First-principles data

When mobile holes (h⁺) in CaIn2F8 (C2/m, No. 12) is calculated with r2SCAN+SOC (remark: The holes are so heavy that they may hop rather than move in bands, which the calculation assumes), the Seebeck coefficient (1e+18 cm⁻³ doping, 300 K) is 829 μV K⁻¹, the Seebeck coefficient (1e+19 cm⁻³ doping, 300 K) is 630 μV K⁻¹, the Seebeck coefficient (1e+20 cm⁻³ doping, 300 K) is 432 μV K⁻¹ and the Seebeck coefficient (1e+21 cm⁻³ doping, 300 K) is 234 μV K⁻¹.
We ran r2SCAN+SOC on negative charge carriers (e⁻) in MgAl2Te4 (I-4, No. 82) and found that its Seebeck coefficient (1e+18 cm⁻³ doping, 300 K) is -524 μV K⁻¹, its Seebeck coefficient (1e+19 cm⁻³ doping, 300 K) is -328 μV K⁻¹, its Seebeck coefficient (1e+20 cm⁻³ doping, 300 K) is -152 μV K⁻¹ and its Seebeck coefficient (1e+21 cm⁻³ doping, 300 K) is -54 μV K⁻¹.
We ran r2SCAN+SOC on electrons in Be2Si2As3P (C2) and found that its Seebeck coefficient (1e+18 cm⁻³ doping, 300 K) is -441 μV K⁻¹, its Seebeck coefficient (1e+19 cm⁻³ doping, 300 K) is -253 μV K⁻¹, its Seebeck coefficient (1e+20 cm⁻³ doping, 300 K) is -110 μV K⁻¹ and its Seebeck coefficient (1e+21 cm⁻³ doping, 300 K) is -38 μV K⁻¹.
When negative charge carriers (e⁻) in BaBiO2(NO3) (Cm, No. 8) is calculated with r2SCAN+SOC, the Seebeck coefficient (1e+18 cm⁻³ doping, 300 K) is -658 μV K⁻¹, the Seebeck coefficient (1e+19 cm⁻³ doping, 300 K) is -460 μV K⁻¹, the Seebeck coefficient (1e+20 cm⁻³ doping, 300 K) is -265 μV K⁻¹ and the Seebeck coefficient (1e+21 cm⁻³ doping, 300 K) is -91 μV K⁻¹.
When electrons in SrCaGa4O8 (Imm2) is calculated with HSE06+SOC, the Seebeck coefficient (1e+18 cm⁻³ doping, 300 K) is -365 μV K⁻¹, the Seebeck coefficient (1e+19 cm⁻³ doping, 300 K) is -178 μV K⁻¹ and the Seebeck coefficient (1e+20 cm⁻³ doping, 300 K) is -52 μV K⁻¹.
When mobile holes (h⁺) in MgCd2Se3 (Imm2, No. 44) is calculated with r2SCAN+SOC, the Seebeck coefficient (1e+18 cm⁻³ doping, 300 K) is 529 μV K⁻¹, the Seebeck coefficient (1e+19 cm⁻³ doping, 300 K) is 335 μV K⁻¹, the Seebeck coefficient (1e+20 cm⁻³ doping, 300 K) is 165 μV K⁻¹ and the Seebeck coefficient (1e+21 cm⁻³ doping, 300 K) is 58 μV K⁻¹.
We ran HSE06+SOC on holes in Ba2Pd(AsO4)2 (C2/m) (remark: The holes are so heavy that they may hop rather than move in bands, which the calculation assumes) and found that its Seebeck coefficient (1e+18 cm⁻³ doping, 300 K) is 757 μV K⁻¹, its Seebeck coefficient (1e+19 cm⁻³ doping, 300 K) is 559 μV K⁻¹, its Seebeck coefficient (1e+20 cm⁻³ doping, 300 K) is 360 μV K⁻¹ and its Seebeck coefficient (1e+21 cm⁻³ doping, 300 K) is 153 μV K⁻¹.
We ran HSE06+SOC on negative charge carriers (e⁻) in Bi2MgS4 (C2/m, No. 12) and found that its Seebeck coefficient (1e+18 cm⁻³ doping, 300 K) is -552 μV K⁻¹, its Seebeck coefficient (1e+19 cm⁻³ doping, 300 K) is -354 μV K⁻¹, its Seebeck coefficient (1e+20 cm⁻³ doping, 300 K) is -162 μV K⁻¹ and its Seebeck coefficient (1e+21 cm⁻³ doping, 300 K) is -10 μV K⁻¹.
When holes in Ag2ZnSnTe4 (I-4) is calculated with HSE06+SOC, the Seebeck coefficient (1e+18 cm⁻³ doping, 300 K) is 404 μV K⁻¹, the Seebeck coefficient (1e+19 cm⁻³ doping, 300 K) is 227 μV K⁻¹, the Seebeck coefficient (1e+20 cm⁻³ doping, 300 K) is 92 μV K⁻¹ and the Seebeck coefficient (1e+21 cm⁻³ doping, 300 K) is 28 μV K⁻¹.
When mobile holes (h⁺) in Ba2LaBiO6 (C2/m, No. 12) is calculated with HSE06+SOC, the Seebeck coefficient (1e+18 cm⁻³ doping, 300 K) is 665 μV K⁻¹, the Seebeck coefficient (1e+19 cm⁻³ doping, 300 K) is 468 μV K⁻¹, the Seebeck coefficient (1e+20 cm⁻³ doping, 300 K) is 280 μV K⁻¹ and the Seebeck coefficient (1e+21 cm⁻³ doping, 300 K) is 119 μV K⁻¹.
We ran r2SCAN+SOC on electrons in Ba2CaSnTe4 (P2/m) and found that its Seebeck coefficient (1e+18 cm⁻³ doping, 300 K) is -494 μV K⁻¹, its Seebeck coefficient (1e+19 cm⁻³ doping, 300 K) is -300 μV K⁻¹, its Seebeck coefficient (1e+20 cm⁻³ doping, 300 K) is -128 μV K⁻¹ and its Seebeck coefficient (1e+21 cm⁻³ doping, 300 K) is -37 μV K⁻¹.
We ran r2SCAN+SOC on negative charge carriers (e⁻) in Ge4As2Te7 (R-3m, No. 166) (remark: The undoped crystal's own electrons and holes change the coefficient by 10 μV/K or more up to 10¹⁹ per cm³ at 300 K, up to 10²⁰ at 600 K and up to 10²⁰ at 900 K, and the second set's often at heavier doping and lower temperature too. Those values, of which some even have their sign reversed, hang on the gap, and on giving electrons and holes the same relaxation time. r2SCAN can close a real gap) and found that its Seebeck coefficient (1e+19 cm⁻³ doping, 300 K) is -170 μV K⁻¹, its Seebeck coefficient (1e+20 cm⁻³ doping, 300 K) is -106 μV K⁻¹ and its Seebeck coefficient (1e+21 cm⁻³ doping, 300 K) is -54 μV K⁻¹.
When negative charge carriers (e⁻) in LiB2N2H11 (P21/c, No. 14) is calculated with r2SCAN+SOC, the Seebeck coefficient (1e+18 cm⁻³ doping, 300 K) is -625 μV K⁻¹, the Seebeck coefficient (1e+19 cm⁻³ doping, 300 K) is -428 μV K⁻¹, the Seebeck coefficient (1e+20 cm⁻³ doping, 300 K) is -239 μV K⁻¹ and the Seebeck coefficient (1e+21 cm⁻³ doping, 300 K) is -77 μV K⁻¹.
When holes in CuGa3As2Te2 (P-4m2) is calculated with HSE06+SOC, the Seebeck coefficient (1e+18 cm⁻³ doping, 300 K) is 346 μV K⁻¹, the Seebeck coefficient (1e+19 cm⁻³ doping, 300 K) is 186 μV K⁻¹, the Seebeck coefficient (1e+20 cm⁻³ doping, 300 K) is 97 μV K⁻¹ and the Seebeck coefficient (1e+21 cm⁻³ doping, 300 K) is 45 μV K⁻¹.
When negative charge carriers (e⁻) in SrNbO2N (strontium niobium oxynitride) (Ima2, No. 46) is calculated with HSE06+SOC, the Seebeck coefficient (1e+18 cm⁻³ doping, 300 K) is -461 μV K⁻¹, the Seebeck coefficient (1e+19 cm⁻³ doping, 300 K) is -268 μV K⁻¹, the Seebeck coefficient (1e+20 cm⁻³ doping, 300 K) is -108 μV K⁻¹ and the Seebeck coefficient (1e+21 cm⁻³ doping, 300 K) is -23 μV K⁻¹.
When negative charge carriers (e⁻) in MgBe2S3 (Cc, No. 9) is calculated with HSE06+SOC, the Seebeck coefficient (1e+18 cm⁻³ doping, 300 K) is -377 μV K⁻¹, the Seebeck coefficient (1e+19 cm⁻³ doping, 300 K) is -189 μV K⁻¹ and the Seebeck coefficient (1e+20 cm⁻³ doping, 300 K) is -61 μV K⁻¹.
When holes in Ca2Ag3TaO6 (C2/m) is calculated with HSE06+SOC, the Seebeck coefficient (1e+18 cm⁻³ doping, 300 K) is 792 μV K⁻¹, the Seebeck coefficient (1e+19 cm⁻³ doping, 300 K) is 594 μV K⁻¹, the Seebeck coefficient (1e+20 cm⁻³ doping, 300 K) is 396 μV K⁻¹ and the Seebeck coefficient (1e+21 cm⁻³ doping, 300 K) is 200 μV K⁻¹.
We ran HSE06+SOC on holes in Sr2AlNbO6 (Fm-3m) and found that its Seebeck coefficient (1e+18 cm⁻³ doping, 300 K) is 705 μV K⁻¹, its Seebeck coefficient (1e+19 cm⁻³ doping, 300 K) is 507 μV K⁻¹, its Seebeck coefficient (1e+20 cm⁻³ doping, 300 K) is 313 μV K⁻¹ and its Seebeck coefficient (1e+21 cm⁻³ doping, 300 K) is 141 μV K⁻¹.
When mobile holes (h⁺) in InAlN2 (Pna21, No. 33) is calculated with HSE06+SOC, the Seebeck coefficient (1e+18 cm⁻³ doping, 300 K) is 647 μV K⁻¹, the Seebeck coefficient (1e+19 cm⁻³ doping, 300 K) is 451 μV K⁻¹, the Seebeck coefficient (1e+20 cm⁻³ doping, 300 K) is 267 μV K⁻¹ and the Seebeck coefficient (1e+21 cm⁻³ doping, 300 K) is 116 μV K⁻¹.
We ran r2SCAN+SOC on negative charge carriers (e⁻) in SrCa4O5 (C2/m, No. 12) and found that its Seebeck coefficient (1e+18 cm⁻³ doping, 300 K) is -528 μV K⁻¹, its Seebeck coefficient (1e+19 cm⁻³ doping, 300 K) is -332 μV K⁻¹, its Seebeck coefficient (1e+20 cm⁻³ doping, 300 K) is -150 μV K⁻¹ and its Seebeck coefficient (1e+21 cm⁻³ doping, 300 K) is -41 μV K⁻¹.
We ran r2SCAN+SOC on mobile holes (h⁺) in Cs(NH3)NH2 (Pnma, No. 62) (remark: The holes are so heavy that they may hop rather than move in bands, which the calculation assumes) and found that its Seebeck coefficient (1e+18 cm⁻³ doping, 300 K) is 788 μV K⁻¹, its Seebeck coefficient (1e+19 cm⁻³ doping, 300 K) is 589 μV K⁻¹, its Seebeck coefficient (1e+20 cm⁻³ doping, 300 K) is 391 μV K⁻¹ and its Seebeck coefficient (1e+21 cm⁻³ doping, 300 K) is 194 μV K⁻¹.
We ran hybrid DFT (HSE06) on holes in Pr2Ti2O5S2 (I4/mmm) and found that its Seebeck coefficient (1e+18 cm⁻³ doping, 300 K) is 558 μV K⁻¹, its Seebeck coefficient (1e+19 cm⁻³ doping, 300 K) is 360 μV K⁻¹, its Seebeck coefficient (1e+20 cm⁻³ doping, 300 K) is 163 μV K⁻¹ and its Seebeck coefficient (1e+21 cm⁻³ doping, 300 K) is 41 μV K⁻¹.
We ran r2SCAN+SOC on holes in monoclinic Cu2SiS3 (Cc) (remark: The undoped crystal's own electrons and holes change the coefficient by 10 μV/K or more up to 10¹⁹ per cm³ at 900 K, and the second set's often at heavier doping and lower temperature too. Those values hang on the gap, and on giving electrons and holes the same relaxation time. r2SCAN usually makes a gap too narrow. HSE06 gives these bands a gap of 1.75 eV) and found that its Seebeck coefficient (1e+18 cm⁻³ doping, 300 K) is 507 μV K⁻¹, its Seebeck coefficient (1e+19 cm⁻³ doping, 300 K) is 312 μV K⁻¹, its Seebeck coefficient (1e+20 cm⁻³ doping, 300 K) is 142 μV K⁻¹ and its Seebeck coefficient (1e+21 cm⁻³ doping, 300 K) is 74 μV K⁻¹.
When electrons in SbTeI (C2/m) is calculated with HSE06+SOC, the Seebeck coefficient (1e+18 cm⁻³ doping, 300 K) is -399 μV K⁻¹, the Seebeck coefficient (1e+19 cm⁻³ doping, 300 K) is -206 μV K⁻¹, the Seebeck coefficient (1e+20 cm⁻³ doping, 300 K) is -66 μV K⁻¹ and the Seebeck coefficient (1e+21 cm⁻³ doping, 300 K) is -22 μV K⁻¹.